{"compound": "orthorhombic Mg₅RhIr₂", "space_group": "Pbam", "method": "r2SCAN meta-GGA", "width of the hyperbolic frequency range [eV]": 0.00, "average interband ε₂ between 800 and 2500 nm": 51}
{"compound": "tetragonal Ba₂SrNb₅O₁₅", "space_group": "P4/mbm", "method": "r2SCAN meta-GGA", "E_f [eV/atom]": -3.1}